First-principles data

Crystal; Space group; Theory; Result
Sr₂Ca₂Bi₂O; #139; r2SCAN+rVV10; "elastic stiffness constant C11 94.6 GPa; elastic stiffness constant C12 30.8 GPa; elastic stiffness constant C13 22.3 GPa; elastic stiffness constant C33 86.6 GPa; elastic stiffness constant C44 26.8 GPa; elastic stiffness constant C66 51.3 GPa"
NiPS; #14; r²SCAN; elastic stiffness constant C46 -13.0 GPa
TlErP₂Se₆; #4; r2SCAN+rVV10; elastic stiffness constant C46 1.2 GPa
Y₄AlTeSe₂; #10; r2SCAN+rVV10; "elastic stiffness constant C44 58.5 GPa; elastic stiffness constant C55 55.3 GPa; elastic stiffness constant C66 42.6 GPa; elastic stiffness constant C15 -17.1 GPa; elastic stiffness constant C25 25.9 GPa; elastic stiffness constant C35 6.2 GPa"